{"formula": "Be3N2", "sg": "Ia-3, #206", "experiment": "density 2.71 g/cm³ (α, cubic, theoretical)", "xc": "DFT (r2SCAN)", "E above hull [meV atom⁻¹]": 0.0, "cohesive energy per atom [eV per atom]": 5.41, "volumetric mass density [g/cc]": 2.74}